Simulation summary

r²SCAN with HSE06 band edges predicts that Sc_Hf in lithium hexafluorohafnate (P-31m) (remark: further charges may be stable) has a zero-phonon line (ZPL) for electron capture at q = 0 of 6.58 eV, a relaxation energy E_rel (electron capture, initial charge 0) of 2.20 eV, an average phonon energy for electron capture in charge state 0 of 47 meV, a lower bound on the HR factor for electron capture at charge 0 of 46.4, a classical nonradiative multiphonon (NMP) barrier for electron capture in charge state 0 of 2.18 eV and a PL peak position for radiative electron capture by the 0 charge state of 4.38 eV.
r2SCAN meta-GGA gives LiRhS2 (P-3m1) (T = 600 K) a phonon frequency below which 50% of the heat is carried for a grain size of 100 nm of 120 cm⁻¹ and a phonon frequency below which 90% of the heat is carried for a grain size of 100 nm of 185 cm⁻¹.
HSE06 hybrid DFT predicts that MoSi3C4 (Cm) has an average DOS within approximately ±0.2 eV of the Fermi level of 0.117 states/eV per atom.
HSE06 hybrid DFT gives In_Al in melt-quenched amorphous O0.625Al0.25Si0.125 (remark: this method missed its lab check; a learned potential made the glass; HSE06 spreads holes too much in silica; only 2 of 6 sites gave a value) a standard deviation of the site distribution of vertical levels for the +1 to 0 transition, referenced to the valence band top of 0.36 eV.
r2SCAN meta-GGA gives PdZn2In (P6_3/mmc) (remark: metallic, and in good metals electrons carry most of the heat) a bulk-to-shear modulus ratio of 4.46, a longitudinal speed of sound of 3.95 km/s, a speed of sound (transverse waves) of 1.64 km/s, an average sound velocity of 1.86 km/s, a Debye characteristic temperature of 214 K and an amorphous limit of the lattice thermal conductivity of 0.60 W/m·K.
r²SCAN with HSE06 band edges predicts that Mg_Ca in scheelite-type calcium selenate (in equilibrium with the competing phases the host would decompose into) (remark: further charges may be stable) has a midgap formation energy of 1.16 eV.
r2SCAN meta-GGA predicts that Y2AgAu4Ga3 (P-4m2) has an occupation n_4d per Y atom of 2.0, a band center ε_4d − E_F of occupied Y states of -2.52 eV, an occupation n_4d per Ag atom of 9.8, a band center ε_4d − E_F of occupied Ag states of -4.84 eV, an occupation n_5d per Au atom of 9.6 and a band center ε_5d − E_F of occupied Au states of -5.21 eV.
r²SCAN+U predicts that Cu2Fe3PdO8 (R-3m) has a formation energy of -1.2 eV/atom.
r2SCAN meta-GGA gives Zr6Rh5Ir (Immm) a PDOS(E_F) of zirconium 4d orbitals per eV per atom of Zr of 0.81, a PDOS(E_F) of rhodium 4d orbitals per eV per atom of Rh of 0.58 and a PDOS(E_F) of iridium 5d orbitals per eV per atom of Ir of 0.51.
r2SCAN meta-GGA gives MnSc2Mo2O12 (Pbcn) a bulk modulus B of 24 GPa.
r²SCAN+rVV10 gives gallium dibromide (Cm) (remark: doubtful: two programs disagree under rev-vdW-DF2) a length of lattice vector a of 7.976 angstrom and a b-axis length of 9.587 angstrom.
r2SCAN meta-GGA gives Ti2AuAl3 (P6_3/mmc) a colour parameter L* of 77, an a* (CIELAB colour) of 0.00, a b* of 4 and a C*_ab of 4.
r²SCAN+D3(BJ)-ATM predicts that SrRhSn (P4/nmm) has an atomic volume of 25 Å³ per atom.
r²SCAN with HSE06 band edges gives V_O in Sr6CaHf(BO3)6 (R-3) (at (0.01, 0.26, 0.19), Wyckoff 18f) a charge-state transition level (0/2+) referenced to the VBM of 3.85 eV, a charge-state transition level (0/2+) under the CBM of 2.62 eV, a charge-state transition level (1-/0) referenced to the VBM of 5.86 eV, a charge-state transition level (1-/0) under the CBM of 0.61 eV, a charge-state transition level (2-/1-) referenced to the VBM of 6.24 eV and a charge-state transition level (2-/1-) under the CBM of 0.22 eV.
r2SCAN meta-GGA predicts that Li3BaCrN3 (R-3) has an occupation n_5p per Ba atom of 5.9, a barycentre of the filled part of the Ba 5p band referenced to the valence band edge E_v of -13.72 eV, an occupation n_3d per Cr atom of 4.5, a barycentre of the filled part of the Cr 3d band referenced to the valence band edge E_v of -3.89 eV, an occupation n_2p per N atom of 4.4 and a barycentre of the filled part of the N 2p band referenced to the valence band edge E_v of -3.76 eV.
r²SCAN+rVV10 shifted to the HSE06 gap gives K2NdAcTe4 (P2/m) (remark: 4f levels left out) a theoretical offset of the absorption onset above the band gap of 0.52 eV, a direct absorption onset at α = 10 μm⁻¹ of 2.85 eV, a direct absorption coefficient at 589 nm of 0.00 per μm and an ideal PCE at 0.5 μm absorber thickness (direct transitions only) of 8.9 %.